First-principles data

1. AgAuInAlS2Se2 (C2, #5): hybrid DFT (HSE06) calculated band gap 1.6 eV
2. TaFePt2 (P4/mmm): DFT (r2SCAN) calculated band gap 0.0 eV
3. Fe2Al (P-3m1, #164): DFT (r2SCAN) calculated band gap 0.0 eV
4. spinel CdAl2O4: hybrid DFT (HSE06) calculated band gap 4.5 eV
5. ZrCoGe2 (P4/nmm): DFT (r2SCAN) calculated band gap 0.0 eV
6. RbAg2H3 (Immm, #71): DD-PBE0 calculated band gap 2.2 eV
7. YAgBr4 (C2/m, #12): hybrid DFT (HSE06) calculated band gap 3.2 eV
8. Sc4TiO8 (C2/m): DD-r²SCANH calculated band gap 5.2 eV